Calculated properties

- Ag6Au2Sb (space group Immm): DFT (r2SCAN) 4d-projected local density of states at the Fermi level per eV per silver atom 0.044, 5d-projected local density of states at the Fermi level per eV per gold atom 0.069, 5s-projected local density of states at the Fermi level per eV per antimony atom 0.055, 5p-projected local density of states at the Fermi level per eV per antimony atom 0.40
- Ba5BiP2 (space group I4/mcm): r2SCAN+rVV10 5d-projected local density of states at the Fermi level per eV per barium atom 0.081, 6s-projected local density of states at the Fermi level per eV per bismuth atom 0.001, 6p-projected local density of states at the Fermi level per eV per bismuth atom 0.022, 3p-projected local density of states at the Fermi level per eV per phosphorus atom 0.050
- CaMg11Rh (space group C2/m): DFT (r2SCAN) 3d-projected local density of states at the Fermi level per eV per calcium atom 1.08, 4d-projected local density of states at the Fermi level per eV per rhodium atom 0.48
- B2Co2Ta (space group Cmc21): DFT (r2SCAN) 5d-projected local density of states at the Fermi level per eV per tantalum atom 0.77, 3d-projected local density of states at the Fermi level per eV per cobalt atom 1.01, 2p-projected local density of states at the Fermi level per eV per boron atom 0.22
- Pd4Zn3Al2 (space group C2/m): DFT (r2SCAN) 4d-projected local density of states at the Fermi level per eV per palladium atom 0.17, 3d-projected local density of states at the Fermi level per eV per zinc atom 0.008, 3p-projected local density of states at the Fermi level per eV per aluminum atom 0.42
- Cd2IrNa3O6 (space group C2/m): DFT (r2SCAN) 4d-projected local density of states at the Fermi level per eV per cadmium atom 0.004, 5d-projected local density of states at the Fermi level per eV per iridium atom 0.50, 2p-projected local density of states at the Fermi level per eV per oxygen atom 0.057
- CrVW (space group Cmcm): DFT (r2SCAN) 3d-projected local density of states at the Fermi level per eV per vanadium atom 0.46, 5d-projected local density of states at the Fermi level per eV per tungsten atom 0.22, 3d-projected local density of states at the Fermi level per eV per chromium atom 0.34
- NiS4Ti2 (space group Cm): DFT (r2SCAN) 3d-projected local density of states at the Fermi level per eV per nickel atom 0.11, 3d-projected local density of states at the Fermi level per eV per titanium atom 0.15, 3p-projected local density of states at the Fermi level per eV per sulfur atom 0.023
- La2Rh3PdGa4 (space group P-4m2): DFT (r2SCAN) 5d-projected local density of states at the Fermi level per eV per lanthanum atom 0.70, 4f-projected local density of states at the Fermi level per eV per lanthanum atom 0.093, 4d-projected local density of states at the Fermi level per eV per rhodium atom 0.44, 4d-projected local density of states at the Fermi level per eV per palladium atom 0.15, 4s-projected local density of states at the Fermi level per eV per gallium atom 0.051, 4p-projected local density of states at the Fermi level per eV per gallium atom 0.47
- Mg2Pd5Y (space group I4/mmm): DFT (r2SCAN) 4d-projected local density of states at the Fermi level per eV per yttrium atom 0.44, 4d-projected local density of states at the Fermi level per eV per palladium atom 0.11
- Ag2GaRh (space group P4/mmm): DFT (r2SCAN) 4d-projected local density of states at the Fermi level per eV per silver atom 0.024, 4d-projected local density of states at the Fermi level per eV per rhodium atom 0.34, 4s-projected local density of states at the Fermi level per eV per gallium atom 0.068, 4p-projected local density of states at the Fermi level per eV per gallium atom 0.20
- LaSn2Zn2 (space group I4/mmm): DFT (r2SCAN) 5d-projected local density of states at the Fermi level per eV per lanthanum atom 0.80, 4f-projected local density of states at the Fermi level per eV per lanthanum atom 0.18, 3d-projected local density of states at the Fermi level per eV per zinc atom 0.012, 5s-projected local density of states at the Fermi level per eV per tin atom 0.070, 5p-projected local density of states at the Fermi level per eV per tin atom 0.39